With r2SCAN+rVV10, we obtain for Ti2IrS6 (C2/m, #12) an elastic modulus c46 of 14.3 GPa.
With r2SCAN+rVV10, we obtain for C24H32CuN8O4S2 (P-1) an elastic modulus c44 of 10.6 GPa, an elastic modulus c55 of 12.0 GPa, an elastic modulus c66 of 6.6 GPa, an elastic modulus c14 of 1.8 GPa, an elastic modulus c15 of 0.3 GPa and an elastic modulus c16 of -2.0 GPa.
Calculations on C7H11N3O5 (P2_1, #4) with r2SCAN+rVV10 yield an elastic modulus c46 of -0.1 GPa.
Calculations on K3ErCl6 (P21/c) with r2SCAN+rVV10 yield an elastic modulus c11 of 37.5 GPa, an elastic modulus c12 of 16.1 GPa, an elastic modulus c13 of 12.7 GPa, an elastic modulus c22 of 32.4 GPa, an elastic modulus c23 of 14.1 GPa and an elastic modulus c33 of 28.2 GPa.